First-principles data

At the r²SCAN+rVV10 with independent particles and HSE06's gap, where absorption reaches 1 per μm level, MgAl2S4 (R-3m) (remark: by direct transitions alone, 1.23 eV above the indirect gap) shows a photon energy at which absorption reaches 1 per μm of 4.21 eV.
According to hybrid DFT (HSE06), trigonal Ru2P2O7 (P-31m, No. 162) has a calculated least direct gap of 2.17 eV.
According to DFT (r2SCAN), tetragonal MoBaN2 (P4/nmm, No. 129) has a width of the hyperbolic range of photon energy of 0.00 eV, a chroma C* of 30, a lightness L* of 62, a redness a* of -17, a yellowness b* of 24 and a least plasma energy over polarisations of 2.54 eV.
According to r²SCAN with independent particles and G0W0's gap, rhombohedral ordered GeTe0.5Se0.5 (R3m, No. 160) has an electronic permittivity by independent particles of 26.89, a spread of the onset of absorption between polarisations of 0.13 eV and a limiting solar efficiency of a film 500 nm thick of 23.1 %.
At the DFT-PBEsol level, tetragonal CSiGe2 (P-4m2, No. 115) shows an elastic Debye temperature of 520.1 K.
According to DFT (r2SCAN), Gd3AlO6 (Cmc21) has a volume of 13.6 Å³ per atom.
At the a learned potential, quasi-harmonic to first order, on a structure that the potential relaxed and DFT didn't level, RbSr2LuSi2O8 (P-3) shows a mean linear thermal expansion at 300 K by a learned potential of 8.7 10⁻⁶/K, a mean linear thermal expansion from 300 to 1000 K by a learned potential of 9.8 10⁻⁶/K, a mean Grüneisen parameter at 300 K by a learned potential of 1.18, a thermal pressure coefficient at 300 K by a learned potential of 2.56 MPa/K, a thermal expansion along a at 300 K by a learned potential of 6.2 10⁻⁶/K and a thermal expansion along b at 300 K by a learned potential of 6.2 10⁻⁶/K.
According to HSE06@PBE, hexagonal SnNaN (P6_3mc, No. 186) has a calculated smallest direct gap of 2.208 eV.